Calculated properties

SnPbO3 (space group No. 221) was studied in MACE-MPA-0 (machine-learned potential), where its unit cell volume (Z = 1) equals 77.35 Å³ and its volume per atom equals 15.47 Å³.

SnPtSSe3 (space group No. 8) was studied in rev-vdW-DF2, where its volume of the conventional unit cell equals 277.4 Å³ and its number of formula units Z equals 2.

Ga3PSb2 (space group No. 156) was studied in PBEsol, where its unit cell volume (6 atoms) equals 153.8 Å³.

KAgZnCl4 (space group No. 11) was studied in r2SCAN+rVV10, where its unit cell volume equals 346.5 Å³ and its number of atoms in the cell equals 14.

Within MACE-MPA-0 (machine-learned potential), TiPdSi2 (space group No. 26) is found to have a conventional cell volume of 117.2 Å³, a number of atoms in the cell of 8 and a volume per atom of 14.64 Å³.

Within r2SCAN, K3Mn2NiP3 (space group No. 129) is found to have a conventional cell volume (Z = 2) of 391.7 Å³.

Within SevenNet-l3i5 (machine-learned potential), CuCd2InS4 (space group Fmm2) is found to have a volume of the unit cell of 768.0 Å³, a number of formula units Z of 4 and a volume per atom of 24.00 Å³.

Al5AsSb4 (space group No. 160) was studied in r2SCAN+SOC, where its unit cell volume (hexagonal axes) equals 843.2 Å³, its number of formula units Z equals 3 and its volume per atom equals 28.11 Å³.

HfPdGa (space group No. 189) was studied in r2SCAN, where its volume of the conventional unit cell equals 153.6 Å³ and its number of formula units Z equals 3.

KSc3O5 (space group No. 62) was studied in r2SCAN+rVV10, where its unit-cell volume equals 489.2 Å³ and its number of atoms in the cell equals 36.

CrNi2Rh (space group No. 123) was studied in PET-OMat-S (machine-learned potential), where its unit cell volume equals 47.93 Å³ and its number of formula units Z equals 1.

Rb2AgAuCl6 (space group No. 12) was studied in r2SCAN+rVV10, where its volume of the conventional unit cell (20 atoms) equals 546.8 Å³ and its volume per atom equals 27.34 Å³.